Calculations on trigonal CdSnCl6 (P312, No. 149) with r²SCAN+rVV10 yield a density of 3.81 g/cc and an E_coh of 2.84 eV per atom.

Calculations on trigonal BaGa2H2 (P-3m1, No. 164) with r²SCAN+rVV10 yield a density of 5.39 g/cc, a formation energy with respect to competing phases of -95 meV/atom, an E_coh of 3.17 eV per atom and an electronic DOS g(EF) of 0.04 per eV per atom.

With VASP (PBEsol), we obtain for 4H-SiC, doped with 10^20.5 cm⁻³ Al, grown at 2200 °C with anion share 1 a log₁₀ of the free-hole density nh in cm⁻³ of 20.50, an EA − EV of 0.160 eV, a log₁₀ solid solubility (cm⁻³) of 20.70 and a supersaturation (μ − μ_sat) of -0.202 eV.

Calculations on InCrS2 (R3m) with r²SCAN+rVV10 yield a density of 4.87 g/cc, an E_coh of 3.92 eV per atom and an electronic DOS g(EF) of 0.082 per eV per atom.

With GGA-PBEsol, we obtain for hexagonal LuAuGe (P63mc, No. 186) a magnetic moment of 0.00 Bohr magnetons per atom.

With MS2, we obtain for half-Heusler YNiBi (F-43m) a calculated band-gap energy of 0.24 eV.

With HSE, we obtain for antifluorite Na2O (uniaxial strain ∥ [001]: -3%, transverse dimensions constant) a calculated Eg (direct) of 3.510 eV.

With r²SCAN, we obtain for monoclinic CoCr2Se4 (C2/m, No. 12) an atomic volume of 19.0 A^3/atom.

Calculations on hexagonal ordered W0.5Mo0.5PI (P-6m2, No. 187) with GGA-PBE (remark: doubtful: it includes the strain energy of another functional's geometry) yield an E_form of 0.36 eV per atom.

Calculations on a freestanding sheet of hexagonal TaSe2 (P63/mmc, No. 194) (number of layers: 2) with GGA-PBE (remark: doubtful: it includes the strain energy of another functional's geometry) yield a cleavage energy Ecl of -0.08 J/m².

With r²SCAN+U, we obtain for MgFe5O8 (F-43m) a magnetic moment of 1.14 Bohr magnetons per atom.

Calculations on orthorhombic GdTeBr (Pmmn, No. 59) with r²SCAN+D3 yield a magnetic moment of 0.00 Bohr magnetons per atom.

With r²SCAN+U, we obtain for Bi4NiCoO8 (P4/n) an atomic volume of 15.0 A^3/atom.

With r²SCAN, we obtain for orthorhombic SrPtH4 (Immm, No. 71) a density of 6.44 g/cc and an E_coh of 3.42 eV per atom.

Calculations on monoclinic SrBeP4O12 (C2, No. 5) with HSE yield a calculated direct band gap of 7.00 eV and a density of 2.44 g/cc.

With GGA-PBE, we obtain for cubic LiLa3 (Pm-3m, No. 221) an elastic Debye temperature θD of 135.2 K.

Calculations on rock-salt NaBr (Fm-3m) (at 4 GPa) with GGA-PBE yield an effective mass of electrons of 0.30 mₑ.

Calculations on orthorhombic BaThO3 (Pnma, No. 62) with r²SCAN yield a total (electronic + ionic) dielectric constant of 23.0.

Calculations on monoclinic MnFe2V3O12 (Cc, No. 9) with r²SCAN+U yield a largest atom-resolved magnetic moment of 3.87 Bohr magnetons, a spontaneous magnetization of 0.25 T and an energy gain of the FM state over the most stable alternative spin configuration of -66.8 meV per magnetic atom.

With r²SCAN linear response, Monte Carlo, we obtain for tetragonal LiMnAlSb2 (P-4m2, No. 115) a Néel temperature from linear-response theory of 297 K.

Calculations on the (100) facet of monoclinic Ga2O3 (d_slab = 11.9 Å) with PBEsol+D3 (remark: doubtful: it includes the strain energy of another functional's geometry) yield a surface energy per unit area of 0.86 J/m².

Calculations on tetragonal Ac2Ti2As2O3 (I4/mmm, No. 139) with r²SCAN yield a K0 of 91 GPa.

With RPBE, we obtain for orthorhombic In2AlNP2 (Imm2, No. 44) (in the unit cell of Ga2AlNP2) a calculated Eg (direct) of 0.683 eV.

With Boltzmann equation in PET-MAD, on a structure that the potential relaxed and DFT didn't, we obtain for orthorhombic BaHfTe3 (Pnma, No. 62) (temperature: 300) an average κL at 300 K (MLIP, BTE) of 0.99 W/(m·K), a largest principal value of the lattice thermal conductivity tensor at 300 K (machine learning interatomic potential, phonon BTE) of 1.14 W/(m·K), a phonon thermal conductivity κph in the direction where it is lowest, from the Boltzmann equation with an ML potential at 300 K of 0.81 W/(m·K), a lattice thermal conductivity anisotropy ratio κ_max/κ_min at 300 K (BTE, machine-learned potential) of 1.40, a MLIP-BTE average κ_lat at 300 K with no isotope scattering of 1.00 W/(m·K) and a mean relative phonon linewidth at 300 K (BTE, machine-learning potential) of 3.4 %.